Calculations on Sc8CP3S4 (R-3m) with DFT-r2SCAN yield an absorption of a small sphere in water (400 to 700 nm) of 12 μm²/μm³ and an absorption of a small sphere in water (700 to 1350 nm) of 16 μm²/μm³.
Calculations on Ba2Al3Ge (Pmm2) with DFT-r2SCAN yield an absorption of a small sphere in water (400 to 700 nm) of 12 μm²/μm³ and an absorption of a small sphere in water (700 to 1350 nm) of 5.4 μm²/μm³.
Calculations on LaTc2C2 (Fddd) with DFT-r2SCAN yield an absorption of a small sphere in water (400 to 700 nm) of 12 μm²/μm³ and an absorption of a small sphere in water (700 to 1350 nm) of 4.2 μm²/μm³.
With DFT-r2SCAN, we obtain for HfPdCuSi2 (I-4m2) an absorption of a small sphere in water (400 to 700 nm) of 14 μm²/μm³ and an absorption of a small sphere in water (700 to 1350 nm) of 7.0 μm²/μm³.
Calculations on La2AsS (R-3m) with r²SCAN+rVV10 yield an absorption of a small sphere in water (400 to 700 nm) of 9.6 μm²/μm³ and an absorption of a small sphere in water (700 to 1350 nm) of 23 μm²/μm³.
With DFT-r2SCAN, we obtain for YAg2Al2 (I4/mmm) an absorption of a small sphere in water (400 to 700 nm) of 27 μm²/μm³ and an absorption of a small sphere in water (700 to 1350 nm) of 4.8 μm²/μm³.
Calculations on LaOsGe3 (I4mm) with DFT-r2SCAN yield an absorption of a small sphere in water (400 to 700 nm) of 12 μm²/μm³ and an absorption of a small sphere in water (700 to 1350 nm) of 4.2 μm²/μm³.
Calculations on LaCu3Zn2 (Cmmm) with DFT-r2SCAN yield an absorption of a small sphere in water (400 to 700 nm) of 26 μm²/μm³ and an absorption of a small sphere in water (700 to 1350 nm) of 3.1 μm²/μm³.
With DFT-r2SCAN, we obtain for ZnInGa (C2/m) an absorption of a small sphere in water (400 to 700 nm) of 4.6 μm²/μm³ and an absorption of a small sphere in water (700 to 1350 nm) of 1.5 μm²/μm³.
With DFT-r2SCAN, we obtain for CaPd12Sn3 (P4/mmm) an absorption of a small sphere in water (400 to 700 nm) of 15 μm²/μm³ and an absorption of a small sphere in water (700 to 1350 nm) of 3.2 μm²/μm³.
Calculations on Y2NbNi9 (P4/mmm) with DFT-r2SCAN yield an absorption of a small sphere in water (400 to 700 nm) of 8.8 μm²/μm³ and an absorption of a small sphere in water (700 to 1350 nm) of 2.1 μm²/μm³.
Calculations on SrMgIn2 (Pnma) with DFT-r2SCAN yield an absorption of a small sphere in water (400 to 700 nm) of 12 μm²/μm³ and an absorption of a small sphere in water (700 to 1350 nm) of 2.9 μm²/μm³.
Calculations on Ti4RuZn3 (P4/mmm) with DFT-r2SCAN yield an absorption of a small sphere in water (400 to 700 nm) of 13 μm²/μm³ and an absorption of a small sphere in water (700 to 1350 nm) of 3.8 μm²/μm³.
Calculations on Y6ScSe8 (Fm-3m) with r²SCAN+rVV10 yield an absorption of a small sphere in water (400 to 700 nm) of 18 μm²/μm³ and an absorption of a small sphere in water (700 to 1350 nm) of 30 μm²/μm³.
With DFT-r2SCAN, we obtain for Sc2IrSi2 (C2/m) an absorption of a small sphere in water (400 to 700 nm) of 13 μm²/μm³ and an absorption of a small sphere in water (700 to 1350 nm) of 5.8 μm²/μm³.
With DFT-r2SCAN, we obtain for Y6CuAl5 (Cmmm) an absorption of a small sphere in water (400 to 700 nm) of 13 μm²/μm³ and an absorption of a small sphere in water (700 to 1350 nm) of 3.1 μm²/μm³.